Simulation summary

Crystal, Space group, System, observed, Functional, Remark, Result
yttrium scandate, "Imma, No. 74", -, -, DFT-r2SCAN, -, second-order elastic constant C11 279 GPa; second-order elastic constant C12 80.6 GPa; second-order elastic constant C13 123 GPa; second-order elastic constant C22 242 GPa; second-order elastic constant C23 129 GPa; second-order elastic constant C33 362 GPa
HfV3N4, Pm-3m, -, -, DFT-HSE06, doubtful: it includes the strain energy of another functional's geometry, formation enthalpy -1.11 eV/atom
UTc2Cu, P4/mmm, -, -, DFT-r2SCAN, -, mean atoms-in-molecules (AIM) basin volume for U 17.3 Å^3; mean atoms-in-molecules (AIM) basin volume for Tc 15.9 Å^3; mean atoms-in-molecules (AIM) basin volume for Cu 12.6 Å^3
Zn₆Se₅S, "P31m, No. 157", -, -, PET-MAD-S 1.6 (machine-learned potential), -, shear sound speed (polycrystalline) 2.398 km s⁻¹; elastic-constant Debye temperature T_D 283.6 K
La₃Ni₂B₂N₃, "I4/mmm, No. 139", "neutral B vacancy (V_B), μ_B at the B-rich limit", -, DFT-r2SCAN, -, E_f 2.24 eV
Ni3Sn-type Mn₃Sn, -, -, -, DFT-r2SCAN, without LO-TO splitting, highest Γ-point phonon frequency 229 cm-1
Y8IrS3, P63mc, 193Ir Mössbauer spectrum, -, r2SCAN+rVV10, -, δ(Ir) relative to metallic Ir 3.74 mm/s
RuPt₂Sn₄, "R-3m, No. 166", -, -, DFT-r2SCAN, -, formation enthalpy -0.33 eV/atom
Pnma SrTa2O6(001) on F-43m CdTe(110), -, -, -, r2SCAN+rVV10 with HSE06 band edges, -, VBO (SrTa₂O₆ − CdTe) -2.79 eV; CBO (SrTa₂O₆ − CdTe) 0.725 eV
Ba(PF6)F, P-1, -, -, r2SCAN with spin–orbit coupling, -, spin splitting of the valence band 0.00 meV; spin-splitting coefficient α_VB 0.00 eV Å; CB spin splitting 0.00 meV; k-linear conduction-band spin-splitting coefficient 0.00 eV Å
La2SbTe3, P4/nmm, -, -, DFT-r2SCAN, -, lattice parameter along the a axis 4.489 Å; unit-cell edge length c 19.04 Å; D_calc 6.772 g/cm^3; average nearest-neighbour interatomic distance 3.256 Å; shortest nearest-neighbor distance 3.174 Å
Mg₂NH, "R-3m, No. 166", -, -, DFT-PBEsol, -, cell volume per atom 13.0 Å^3/atom
HgMnIO₆, "C2, No. 5", -, -, DFT-r2SCAN, -, Mn spin moment magnitude (with SOC) 3.23 Bohr magnetons
C₃₈H₃₀N₂O₂, "P-1, No. 2", -, -, r2SCAN+rVV10, -, Bader partial charge averaged over C sites 0.01 e; Bader partial charge averaged over H sites 0.10 e; Bader partial charge averaged over O sites -1.15 e; Bader partial charge averaged over N sites -0.55 e
ThTc2, P63/mmc, -, -, DFT-r2SCAN, -, bulk modulus K 171 GPa
La₂CoInSn, "P4/mmm, No. 123", -, -, DFT-r2SCAN, -, λ at the reflectance dip 650 nm; reflectivity at the dip 49 %
Sr₂Ru₇O₁₈, "P-1, No. 2", -, -, PBEsol+U, -, highest polar LO phonon frequency 777 cm-1
titanium dioxide(B), -, under uniaxial strain of +1% in the [100] direction, -, CHGNet 0.3.0 (machine-learned potential), -, "strain energy 0.594 meV/atom; uniaxial stress (+ tensile, − compressive) 1.506 GPa"
CoTiTeO6, P-31c, -, -, r2SCAN+U and HSE06, -, electronic dielectric constant 4.45; ionic contribution to the dielectric constant 11.8; index of refraction 2.11; birefringence magnitude 0.279; below-bandgap Fresnel reflectance 0.127; high-frequency polarizability α_∞ 12.8 Å³ per formula unit
barium pyrophosphate, "Amm2, No. 38", -, -, r2SCAN shifted to the HSE06 gap, -, lowest photon energy with direct absorption coefficient α_dir ≥ 1 μm⁻¹ 7.56 eV; calculated onset energy in excess of the band gap E_g 1.21 eV; lowest photon energy with direct absorption coefficient α_dir ≥ 10 μm⁻¹ 8.46 eV; α_dir(589 nm) 0.00 per μm; photovoltaic efficiency limit of a 0.5 μm film from direct optical transitions 0.0 %
YNiCuSn, F-43m, -, -, DFT-r2SCAN, -, N(E_F) 0.39 per eV per atom
Rb₃Li₂I₅, "Immm, No. 71", -, -, DFT-r2SCAN, without LO-TO splitting, highest Γ-point phonon frequency 304 cm-1
In₄Al₂P₃As₃, "P3m1, No. 156", at 4 GPa, -, DFT-r2SCAN, -, lattice parameter along the a axis 4.071 Å; unit-cell edge length c 19.99 Å; D_calc 4.809 g/cm^3; average nearest-neighbour interatomic distance 2.448 Å; ⟨d⟩ from the Al site to its 4 NNs 2.418 Å
Ta2Mo4C3, C2/m, -, -, DFT-r2SCAN, -, cell volume per atom 12.9 Å^3/atom
Al3Sc(111) on SiC(10−10) (4H structure), -, -, -, r2SCAN+rVV10, this method failed its lab check, ideal work of separation 3.04 J/m2; adhesion work (no more than twice the surface energy of the metal) 3.00 J/m2; equilibrium wetting angle θ_eq 0 degrees
YRuZn₂, "P2₁/m, No. 11", -, -, DFT-r2SCAN, -, optical reflectivity R at 450 nm 54 %; optical reflectivity R at 550 nm 59 %; optical reflectivity R at 633 nm 61 %; optical reflectivity R at 650 nm 61 %
PZT 50/50, "Cm, No. 8", -, -, DFT-r2SCAN, -, second-order elastic constant C44 72.6 GPa; second-order elastic constant C55 64.3 GPa; second-order elastic constant C66 10.5 GPa; second-order elastic constant C15 -6.0 GPa; second-order elastic constant C25 8.8 GPa; second-order elastic constant C35 23.7 GPa
Sc₄Co₃Ni, "P4/mmm, No. 123", -, -, DFT-r2SCAN, -, magnetic moment 0.17 μB per atom
chalcopyrite copper aluminum diselenide, -, -, "band gap = 2.67 eV (chalcopyrite, 298 K)", RS-DDH, -, calculated width of the largest electronic gap close to E_F 2.272 eV; calculated gap between the highest occupied and lowest unoccupied levels 2.272 eV
Ge₃Si₃BAs, "R3m, No. 160", temperature: 300, -, "Boltzmann equation in PET-MAD, on a structure that the potential relaxed and DFT didn't", -, "directionally averaged lattice contribution to the thermal conductivity at room temperature (MLFF + BTE) 45.78 W/(m K); BTE-calculated κ_latt in the direction of easiest heat flow at room temperature (ML interatomic potential) 47.06 W/(m K); Boltzmann-transport lattice thermal conductivity κ_l along the poorest-conducting direction at room temperature from a machine-learned force field 45.14 W/(m K); κ_L,max/κ_L,min at room temperature (MLIP, BTE) 1.04; κ_L,avg (300 K, isotopically pure, BTE, MLIP) 51.19 W/(m K); average phonon linewidth as a percentage of frequency at room temperature from a BTE calculation with a machine learning potential (MLP) 0.33 %"
Rb₂LaScSe₄, "P2/m, No. 10", -, -, r2SCAN+rVV10, -, conduction-band effective mass 0.77 m_0
Cs₂LiNF₆, "Fm-3m, No. 225", -, -, DFT-PBEsol, -, minimum optical phonon frequency ω_min at the Γ point (imaginary modes negative) -341.7 cm-1